DFT results

| formula | space group | system | theory | remark | result |
|---|---|---|---|---|---|
| Mn23Th6 | Fm-3m | - | r2SCAN | - | ΔEf -0.04 eV/atom |
| Y5ZnTe4 | I4/m | (310) surface | r2SCAN | - | work function Φ 3.26 eV |
| CdAl2O4 (cadmium aluminate) | Pnma | - | PBEsol | - | static k value 13.7 |
| InPdSr | Pnma | - | r2SCAN with the coupling to phonons | - | Sommerfeld constant from r2SCAN with any spin-orbit coupling correction included 4.27 mJ/(mol K²) |
| 2H-tungsten diselenide | P6_3/mmc | vacancy-N pair (V_W–N_Se) | HSE06 | N_Se–v_W(0) is lower with its parts further apart | association energy for N_Se⁰ + V_W⁰ ⇌ (N_Se–V_W)⁰ (positive means attraction) -0.12 eV |
| Lu2Ba2O5 | P4/mmm | - | r2SCAN | - | minimum lutetium–oxygen bond distance d_min 2.05 angstrom; minimum barium–oxygen bond distance d_min 2.79 angstrom |
| TaS2IBr | P-1 | - | MACE-MPA-0+D3(BJ) (machine-learned potential) | - | minimum optical phonon frequency ω_min at the Γ point (imaginary modes negative) 60.39 cm-1 |
| PdP3 (palladium triphosphide) | Im-3 | - | r2SCAN | - | r2SCAN square-wire resistivity ρ (w = 8 nm, T = 300 K, any SOC correction included) 121.7 μΩ cm; τ_Drude (300 K, r2SCAN, SOC-corrected where applicable) 8.3 fs; ρph(77 K) from Ziman's formula (r2SCAN, with any SOC correction) 7.99 μΩ cm; r2SCAN plasma energy including any spin-orbit correction 2.53 eV; relative increase in electron-phonon resistivity with temperature at room temperature in r²SCAN (spin-orbit correction included, if any) 0.426 % per K; ρ_max/ρ_min over directions (r2SCAN, SOC-corrected where applicable) 1.00 |
| IrS4 | P2_1/c | 300 K | r2SCAN+rVV10 | metallic, and in good metals electrons carry most of the heat; the lattice part leaves out scattering by electrons, so may be too high | lattice contribution to the thermal conductivity 14 W/mK; isotopically pure lattice thermal conductivity 14 W/mK; lattice thermal conductivity κL for 100 nm grains 6.4 W/mK; lattice component of thermal diffusivity 7.1 mm²/s; CV 1.93 MJ/(m³ K); heat-capacity-weighted anharmonic linewidth (% of frequency) 1.2 |
| marcasite FeS2 | Pnnm | electrons | r2SCAN+SOC | The undoped crystal's own electrons and holes change the coefficient by 10 μV/K or more up to 10¹⁸ per cm³ at 900 K, and the second set's often at heavier doping and lower temperature too. Those values hang on the gap, and on giving electrons and holes the same relaxation time. r2SCAN usually makes a gap too narrow. HSE06 gives these bands a gap of 2.23 eV | S (600 K, doping 1e+18 cm⁻³) -832 uV/K; S (600 K, doping 1e+19 cm⁻³) -633 uV/K; S (600 K, doping 1e+20 cm⁻³) -436 uV/K; S (600 K, doping 1e+21 cm⁻³) -244 uV/K |
| Al2Mn3Si4 | Cmcm | - | r2SCAN | - | ΔEf -0.26 eV/atom |
| PtNiGeO6 | P-31c | - | r2SCAN+U | - | elastic constant C11 351 GPa; elastic constant C12 151 GPa; elastic constant C13 105 GPa; elastic constant C33 175 GPa; elastic constant C44 74.3 GPa; elastic constant C15 -11.5 GPa |
| Fe3O2F4 | Cmmm | - | r2SCAN+U | - | asymptotic Curie temperature -626 K |
| bismuth(0001) coating on rock salt-structured titanium carbide (001) | - | - | r2SCAN+rVV10 | - | ideal work of separation 0.63 J/m^2; W_adh (upper limit 2 × metal surface energy) 0.62 J/m^2; interface spacing 2.70 angstrom |
| Bi2AsN | P4/mmm | - | PET-OMat-S (machine-learned potential) | - | polycrystalline shear modulus in the Voigt-Reuss-Hill approximation 39.05 GPa; aggregate Young's modulus Y (VRH) 102.0 GPa; C11 141.3 GPa; C12 91.76 GPa; C13 33.48 GPa; C33 191.5 GPa |
| Ca3TaN3 | Cmcm | - | r2SCAN | - | Wulff shape elongation 1.18; equilibrium morphology flatness 1.024; Wulff area fraction of the main facet family 31 %; weighted surface energy γ̄ (Wulff shape) 0.93 J/m^2; formation energy ΔEf for a 5 nm crystallite -1.116 eV/atom; equilibrium morphology sphericity 0.87 |